Calculated properties

We ran r²SCAN on monoclinic Ba$_{2}$Ag$_{2}$Au [C2/m, monoclinic] and found that its unscreened plasma energy of the conduction electrons is 2.68 eV, its lowest bare plasma energy over all polarisations is 2.44 eV, its position of the lowest plasmon resonance is 7.46 eV, its LSPR quality factor −ε′/ε″ (λ = 633 nm) is 0.56, its α$_{s}$ (opaque sample) is 45 % and its VLT (10 nm film) is 44 %. When LaBN2 [R-3c] is calculated with r²SCAN, the magnitude of the B quadrupole coupling constant is 2.64 MHz and the highest B NQR frequency is 1.32 MHz. When a FeB-type YCu(001) slab (terminated by YCu over YCu) is calculated with r²SCAN, the Y surface-atom displacement along the outward normal, referenced to the slab center is -0.09 Å and the Cu surface-atom displacement along the outward normal, referenced to the slab center is -0.21 Å. We ran DD-r2SCANH on Cd4SrO5 [I4/m] and found that its computed min. direct gap is 2.819 eV. When orthorhombic Ti$_{3}$O$_{3}$N$_{2}$ [Cmcm, orthorhombic] is calculated with r²SCAN, the shear modulus is 91.8 GPa, the E is 238 GPa, the Poisson ratio (ν) is 0.30, the ρ is 3.99 g/cc, the modulus of hydrostatic compression is 195 GPa and the universal anisotropy is 0.65. When monoclinic C$_{4}$H$_{10}$CdCl$_{4}$F$_{6}$N$_{2}$ [C2/c, monoclinic] is calculated with r2SCAN+rVV10, the B/G is 2.24, the longitudinal acoustic velocity is 3.36 km/s, the sound velocity v$_{T}$ (shear mode) is 1.77 km/s, the Debye velocity is 1.98 km/s, the Θ$_{D}$ is 259 K and the minimum lattice thermal conductivity is 0.74 W/(m K). We ran r²SCAN on tetragonal Ca$_{4}$PdZn [P4/mmm, tetragonal] and found that its ħω_p is 3.93 eV, its rms Fermi velocity ⟨v_F²⟩^(1/2) is 5.20 ×10⁵ m/s, its λ × ρ$_{0}$ is 19.0 ×10⁻¹⁶ Ω m², its lowest free-carrier plasma energy is 3.64 eV, its largest intraband plasma frequency is 4.45 eV and its resistivity scaling figure of merit ρλ for the best axis is 16.6 ×10⁻¹⁶ Ω m². When triclinic CaZn$_{2}$(AsO$_{4}$)$_{2}$ [P$\bar{1}$, triclinic] is calculated with r²SCAN, the avg. Bader charge (Ca) is 1.68 e, the avg. Bader charge (Zn) is 1.38 e, the avg. Bader charge (As) is 2.82 e and the avg. Bader charge (O) is -1.26 e.